DFT results

When PbMgS2 in R-3m is calculated with DFT (r2SCAN), the convex hull distance ΔE_hull is 67 meV per atom, the energy of cohesion is 3.71 eV/atom, the mass density is 5.57 g/cm³ and the spin-orbit-corrected formation energy per atom is -1.042 eV/atom.